Simulation summary

Ge4Se9 in No. 29 by r2SCAN+rVV10 → energy of exfoliation 12.3 meV/Å^2, E_exf per atom 59 meV atom⁻¹, electrostatic potential step across the monolayer 0.06 eV, layer thickness between outermost atomic planes 3.98 Å, layer-to-layer distance in the crystal 6.05 Å
Rb2CaMgF6 in No. 225, P = 3 GPa by r2SCAN → frequency of the lowest Γ-point optical mode (negative values denote imaginary frequencies) 86.03 1/cm
SrLu7W8O32 in No. 1 by r2SCAN+U (remark: the magnetic order is undecided) → largest atom-resolved magnetic moment 0.41 μB, μ_0M 0.02 T
amorphous Ge2As3Se5, holes trapped by the film itself, mean over sites by HSE06 (remark: this method missed its lab check; a learned potential made the glass) → ε_vert(+1→0) − E_VBM 0.76 eV, E_CBM − ε_vert(+1→0) 0.94 eV
HP-clinoenstatite MgSiO3, CB electrons by r2SCAN+SOC → (PF/τ)_max (300 K) 2.7 ×10¹⁰ W/(m K² s), (PF/τ)_max (600 K) 7.5 ×10¹⁰ W/(m K² s), (PF/τ)_max (900 K) 14 ×10¹⁰ W/(m K² s)
Ta3V3Sn2 in No. 155 by r2SCAN → maximum spin moment within an atomic sphere 0.86 μB
Rh5Ga6 in No. 71 by r2SCAN → resistivity–mean free path product along the worst axis 31.2 ×10⁻¹⁶ Ω m²
Zn2MnSbO6 in P1 by r2SCAN+U → m_e* 3.70 m₀